Simulation summary

r2SCAN meta-GGA gives Zr₄Ni₃Pd (space group Pmm2, No. 25) (remark: metallic, and in good metals electrons carry most of the heat) a ratio of bulk modulus to shear modulus of 3.89, a vl of 5.03 km/s, a transverse elastic wave velocity vt of 2.20 km/s, an average speed of sound of 2.49 km/s, a Debye temp. of 287 K and a κ_min of 0.79 W/mK.
r2SCAN meta-GGA gives Sc3IrGa3Sn2 (space group P-62m) (remark: metallic, and in good metals electrons carry most of the heat) a ratio of bulk modulus to shear modulus of 1.67, a vl of 4.73 km/s, a transverse elastic wave velocity vt of 2.73 km/s, an average speed of sound of 3.03 km/s, a Debye temp. of 335 K and a κ_min of 0.78 W/mK.
r2SCAN+rVV10 predicts that SrAl₂Te₂Se₂ (space group Cccm, No. 66) has a ratio of bulk modulus to shear modulus of 2.08, a vl of 3.39 km/s, a transverse elastic wave velocity vt of 1.83 km/s, an average speed of sound of 2.05 km/s, a Debye temp. of 196 K and a κ_min of 0.41 W/mK.
r2SCAN meta-GGA predicts that La₃YAu₄ (space group P4/mmm, No. 123) (remark: metallic, and in good metals electrons carry most of the heat) has a ratio of bulk modulus to shear modulus of 3.51, a vl of 3.19 km/s, a transverse elastic wave velocity vt of 1.45 km/s, an average speed of sound of 1.63 km/s, a Debye temp. of 165 K and a κ_min of 0.39 W/mK.
r2SCAN meta-GGA gives BiZn₂SbO₆ (space group R3, No. 146) a ratio of bulk modulus to shear modulus of 2.26, a vl of 5.07 km/s, a transverse elastic wave velocity vt of 2.67 km/s, an average speed of sound of 2.99 km/s, a Debye temp. of 377 K and a κ_min of 1.0 W/mK.
r2SCAN meta-GGA gives CaRhGa₆ (space group P4/mmm, No. 123) (remark: metallic, and in good metals electrons carry most of the heat) a ratio of bulk modulus to shear modulus of 2.61, a vl of 4.40 km/s, a transverse elastic wave velocity vt of 2.21 km/s, an average speed of sound of 2.48 km/s, a Debye temp. of 279 K and a κ_min of 0.70 W/mK.
r2SCAN meta-GGA gives Cu₂AgIn (space group Imm2, No. 44) (remark: metallic, and in good metals electrons carry most of the heat) a ratio of bulk modulus to shear modulus of 4.18, a vl of 3.97 km/s, a transverse elastic wave velocity vt of 1.69 km/s, an average speed of sound of 1.91 km/s, a Debye temp. of 229 K and a κ_min of 0.66 W/mK.
r2SCAN meta-GGA gives Ba₃ScZr₂O₉ (space group P3̄m1, No. 164) (remark: metallic, and in good metals electrons carry most of the heat) a ratio of bulk modulus to shear modulus of 1.73, a vl of 6.69 km/s, a transverse elastic wave velocity vt of 3.82 km/s, an average speed of sound of 4.25 km/s, a Debye temp. of 515 K and a κ_min of 1.3 W/mK.
r2SCAN meta-GGA gives TaNb₁₂Al₃ (space group Pmmm, No. 47) (remark: metallic, and in good metals electrons carry most of the heat) a ratio of bulk modulus to shear modulus of 2.88, a vl of 5.54 km/s, a transverse elastic wave velocity vt of 2.70 km/s, an average speed of sound of 3.03 km/s, a Debye temp. of 347 K and a κ_min of 0.90 W/mK.
r2SCAN meta-GGA predicts that CaPtAuAl₂ (space group I4mm, No. 107) (remark: metallic, and in good metals electrons carry most of the heat) has a ratio of bulk modulus to shear modulus of 3.61, a vl of 3.99 km/s, a transverse elastic wave velocity vt of 1.79 km/s, an average speed of sound of 2.02 km/s, a Debye temp. of 224 K and a κ_min of 0.58 W/mK.
r2SCAN meta-GGA predicts that ZrCuZn2 (space group Cmcm) (remark: metallic, and in good metals electrons carry most of the heat) has a ratio of bulk modulus to shear modulus of 2.17, a vl of 5.14 km/s, a transverse elastic wave velocity vt of 2.74 km/s, an average speed of sound of 3.07 km/s, a Debye temp. of 367 K and a κ_min of 0.96 W/mK.
r2SCAN meta-GGA predicts that BaRh₂P₄ (space group I4/mmm, No. 139) (remark: metallic, and in good metals electrons carry most of the heat) has a ratio of bulk modulus to shear modulus of 2.08, a vl of 5.79 km/s, a transverse elastic wave velocity vt of 3.14 km/s, an average speed of sound of 3.50 km/s, a Debye temp. of 391 K and a κ_min of 0.94 W/mK.
r2SCAN meta-GGA gives Mn₃Ru₄Al (space group Pmmm, No. 47) (remark: metallic, and in good metals electrons carry most of the heat) a ratio of bulk modulus to shear modulus of 1.88, a vl of 6.24 km/s, a transverse elastic wave velocity vt of 3.48 km/s, an average speed of sound of 3.87 km/s, a Debye temp. of 486 K and a κ_min of 1.3 W/mK.
r2SCAN meta-GGA gives Ni₁₃Ga₉ (space group C2/m, No. 12) (remark: metallic, and in good metals electrons carry most of the heat) a ratio of bulk modulus to shear modulus of 2.38, a vl of 5.58 km/s, a transverse elastic wave velocity vt of 2.90 km/s, an average speed of sound of 3.24 km/s, a Debye temp. of 422 K and a κ_min of 1.2 W/mK.
r2SCAN meta-GGA gives La₃MnGaS₇ (space group P6₃, No. 173) a ratio of bulk modulus to shear modulus of 1.99, a vl of 4.67 km/s, a transverse elastic wave velocity vt of 2.56 km/s, an average speed of sound of 2.86 km/s, a Debye temp. of 299 K and a κ_min of 0.67 W/mK.
r2SCAN+rVV10 gives Ba₂ZnSbP (space group P2₁/m, No. 11) a ratio of bulk modulus to shear modulus of 1.84, a vl of 3.46 km/s, a transverse elastic wave velocity vt of 1.94 km/s, an average speed of sound of 2.16 km/s, a Debye temp. of 199 K and a κ_min of 0.39 W/mK.
r2SCAN+U gives FeCr(PO₄)₂ (space group R3, No. 146) a ratio of bulk modulus to shear modulus of 2.39, a vl of 8.42 km/s, a transverse elastic wave velocity vt of 4.36 km/s, an average speed of sound of 4.89 km/s, a Debye temp. of 641 K and a κ_min of 1.9 W/mK.
r2SCAN meta-GGA predicts that CaMnCoP2 (space group I-4m2) (remark: metallic, and in good metals electrons carry most of the heat) has a ratio of bulk modulus to shear modulus of 1.58, a vl of 5.06 km/s, a transverse elastic wave velocity vt of 2.97 km/s, an average speed of sound of 3.29 km/s, a Debye temp. of 388 K and a κ_min of 0.96 W/mK.
r2SCAN+rVV10 predicts that Ba6Ag2Zn (space group Fmmm) (remark: metallic, and in good metals electrons carry most of the heat) has a ratio of bulk modulus to shear modulus of 1.75, a vl of 2.47 km/s, a transverse elastic wave velocity vt of 1.40 km/s, an average speed of sound of 1.56 km/s, a Debye temp. of 133 K and a κ_min of 0.24 W/mK.
r2SCAN meta-GGA predicts that Mg₂Zr₂CuAgAu₂ (space group P4̄m2, No. 115) (remark: metallic, and in good metals electrons carry most of the heat) has a ratio of bulk modulus to shear modulus of 2.96, a vl of 4.30 km/s, a transverse elastic wave velocity vt of 2.08 km/s, an average speed of sound of 2.33 km/s, a Debye temp. of 265 K and a κ_min of 0.68 W/mK.
r2SCAN meta-GGA gives Y2WMnSi2C (space group Cm) (remark: metallic, and in good metals electrons carry most of the heat) a ratio of bulk modulus to shear modulus of 1.63, a vl of 5.67 km/s, a transverse elastic wave velocity vt of 3.30 km/s, an average speed of sound of 3.66 km/s, a Debye temp. of 424 K and a κ_min of 1.0 W/mK.
r2SCAN meta-GGA predicts that Sm₂CoGa₈ (space group P4/mmm, No. 123) (remark: metallic, and in good metals electrons carry most of the heat) has a ratio of bulk modulus to shear modulus of 1.57, a vl of 4.50 km/s, a transverse elastic wave velocity vt of 2.64 km/s, an average speed of sound of 2.93 km/s, a Debye temp. of 331 K and a κ_min of 0.78 W/mK.
r2SCAN meta-GGA predicts that MnPt4Al3 (space group R-3m) (remark: metallic, and in good metals electrons carry most of the heat) has a ratio of bulk modulus to shear modulus of 4.49, a vl of 4.26 km/s, a transverse elastic wave velocity vt of 1.77 km/s, an average speed of sound of 2.00 km/s, a Debye temp. of 243 K and a κ_min of 0.73 W/mK.
r2SCAN meta-GGA gives Mg₂PtAu₄ (space group I4/mmm, No. 139) (remark: metallic, and in good metals electrons carry most of the heat) a ratio of bulk modulus to shear modulus of 2.74, a vl of 3.72 km/s, a transverse elastic wave velocity vt of 1.84 km/s, an average speed of sound of 2.07 km/s, a Debye temp. of 234 K and a κ_min of 0.60 W/mK.
r2SCAN meta-GGA gives Y₅Sc₅Si₆ (space group Amm2, No. 38) (remark: metallic, and in good metals electrons carry most of the heat) a ratio of bulk modulus to shear modulus of 1.26, a vl of 6.56 km/s, a transverse elastic wave velocity vt of 4.07 km/s, an average speed of sound of 4.49 km/s, a Debye temp. of 477 K and a κ_min of 1.0 W/mK.
r2SCAN meta-GGA predicts that W₄Co₂C (space group Fd3̄m, No. 227) (remark: metallic, and in good metals electrons carry most of the heat) has a ratio of bulk modulus to shear modulus of 2.05, a vl of 5.77 km/s, a transverse elastic wave velocity vt of 3.14 km/s, an average speed of sound of 3.50 km/s, a Debye temp. of 447 K and a κ_min of 1.2 W/mK.
r2SCAN meta-GGA predicts that PdZr₃S₆ (space group R3̄, No. 148) (remark: metallic, and in good metals electrons carry most of the heat) has a ratio of bulk modulus to shear modulus of 2.42, a vl of 4.56 km/s, a transverse elastic wave velocity vt of 2.35 km/s, an average speed of sound of 2.63 km/s, a Debye temp. of 285 K and a κ_min of 0.68 W/mK.
r2SCAN+rVV10 gives Tm2(C2O4)3·6H2O (space group P-1) a ratio of bulk modulus to shear modulus of 2.26, a vl of 4.35 km/s, a transverse elastic wave velocity vt of 2.29 km/s, an average speed of sound of 2.56 km/s, a Debye temp. of 362 K and a κ_min of 1.1 W/mK.
r2SCAN+rVV10 predicts that Ba₈Se₃S₄ (space group C2/m, No. 12) (remark: metallic, and in good metals electrons carry most of the heat) has a ratio of bulk modulus to shear modulus of 1.73, a vl of 3.87 km/s, a transverse elastic wave velocity vt of 2.21 km/s, an average speed of sound of 2.46 km/s, a Debye temp. of 221 K and a κ_min of 0.42 W/mK.
r2SCAN meta-GGA gives Ca₄NiZn₃ (space group Pmm2, No. 25) (remark: metallic, and in good metals electrons carry most of the heat) a ratio of bulk modulus to shear modulus of 2.17, a vl of 4.14 km/s, a transverse elastic wave velocity vt of 2.21 km/s, an average speed of sound of 2.47 km/s, a Debye temp. of 252 K and a κ_min of 0.56 W/mK.
r2SCAN meta-GGA gives Bi₄ZnO₉ (space group P2/c, No. 13) a ratio of bulk modulus to shear modulus of 2.29, a vl of 4.00 km/s, a transverse elastic wave velocity vt of 2.10 km/s, an average speed of sound of 2.35 km/s, a Debye temp. of 287 K and a κ_min of 0.77 W/mK.
r2SCAN+U predicts that Mn₂Ti₃W(PO₄)₆ (space group R3, No. 146) has a ratio of bulk modulus to shear modulus of 2.36, a vl of 7.42 km/s, a transverse elastic wave velocity vt of 3.86 km/s, an average speed of sound of 4.32 km/s, a Debye temp. of 552 K and a κ_min of 1.6 W/mK.